Within PET-MAD-S 1.6 (machine-learned potential), ZrSc2Pt3Pd3In3 (space group Imm2, no. 44) ((100) plane strained biaxially by +1%) is found to have a softest optical mode frequency at q = 0 (negative if unstable) of -30.13 cm-1.

Within r2SCAN shifted to the HSE06 gap, Sr2YbTaO6 (space group P21/c, no. 14) is found to have an energy at which direct absorption first reaches 1 per micrometre of 5.21 eV, a computed onset–gap separation (E_onset − E_gap) of 0.02 eV, an energy at which direct absorption first reaches 10 per micrometre of 8.17 eV, an absorption coefficient at 589 nm from direct transitions of 0.00 per μm and a theoretical maximum power conversion efficiency of a 0.5 μm thick solar cell from direct absorption of 0.0 %.

Within r2SCAN+rVV10, a-Ge–As–Te–Se (21 at.% Ge, 18 at.% As, 47 at.% Te and 14 at.% Se) (remark: a learned potential made the glass) is found to have a mass density (ρ) of 5.11 g/cc.

Within r2SCAN+rVV10, Rb3Y2AcTe6 (space group C2/m, no. 12) is found to have a main component V_zz of the EFG tensor at Y of 0.22 ×10²¹ V/m², a quadrupole asymmetry parameter for yttrium of 0.49, a main component V_zz of the EFG tensor at Ac of 6.83 ×10²¹ V/m² and a quadrupole asymmetry parameter for actinium of 0.09.

Bi6RuO12 (space group P-1) was studied in DFT-r2SCAN, where its incompressibility equals 81 GPa.

BaIn(BO3)F2 (space group P63/m, no. 176) was studied in r2SCAN shifted to the HSE06 gap, where its n(0) equals 1.69, its ε_inf equals 2.86, its n at 589 nm equals 1.71, its optical birefringence (λ → ∞) equals 0.056, its refractive-index anisotropy at 589 nm equals 0.060 and its Abbe number (ν_d) equals 60.

Within r2SCAN+rVV10, SrIn2Bi2 (space group Cmcm) is found to have a wavelength of the dip in reflectivity of 650 nm and a reflectance at the local minimum of the reflection spectrum of 60 %.

SrNiAs (space group P63/mmc) was studied in DFT-r2SCAN, where its ħω_p (intraband, unscreened) equals 4.14 eV, its minimum unscreened plasma energy over polarizations equals 0.92 eV, its lowest plasmon excitation energy equals 13.84 eV, its solar energy absorption of an opaque layer equals 50 % and its spectral extent of optical hyperbolicity equals 0.36 eV.

Electron carriers in BiAl2S4 (space group P4/nnc, no. 126) was studied in r2SCAN + SOC, where its largest ratio of power factor to scattering time at 300 K equals 5.7 ×10¹⁰ W/(m K² s), its largest ratio of power factor to scattering time at 600 K equals 6.5 ×10¹⁰ W/(m K² s) and its largest ratio of power factor to scattering time at 900 K equals 5.5 ×10¹⁰ W/(m K² s).

Within r2SCAN+rVV10, the CsCl(100)/orthorhombic CsPbBr3(010) interface is found to have a W_sep of 0.402 J/m², a d_min (film–substrate) of 2.81 Å and an interfacial dipole energy of -0.606 eV.

Within DFT-r2SCAN, Cu2Mg(PO4)2 (space group P1, no. 1) is found to have an average phonon frequency of the Cu atoms of 195 cm-1, an average phonon frequency of the Mg atoms of 323 cm-1, an average phonon frequency of the P atoms of 635 cm-1 and an average phonon frequency of the O atoms of 526 cm-1.

Within DFT-r2SCAN, a randomly substituted solid solution of CuGa0.25Fe0.75S2 (space group I-42d, no. 122) is found to have a calculated density of 4.27 g/cc and an excess volume over the linear Vegard interpolation between end members of 0.3 %.

Within DFT-r2SCAN, YPdGa (space group P-6m2) is found to have a computed band gap of 0.00 eV.

Within DFT-HSE06, manganese ditelluride (MnTe2) (space group Pnnm, no. 58) is found to have a computed band gap of 0.00 eV.

Within DFT-r2SCAN, Y3PdAl3Sn2 (space group P-62m, no. 189) is found to have an average interband dielectric loss factor ε″ over the 800–2500 nm band of 20.

Mg5Rh (space group C2/m) was studied in DFT-r2SCAN, where its interband imaginary permittivity ε″ at 0.5 eV equals 71, its interband imaginary permittivity ε″ at 0.75 eV equals 54, its interband imaginary permittivity ε″ at 1 eV equals 38, its interband imaginary permittivity ε″ at 1.25 eV equals 31, its interband imaginary permittivity ε″ at 1.5 eV equals 23 and its interband imaginary permittivity ε″ at 2 eV equals 19.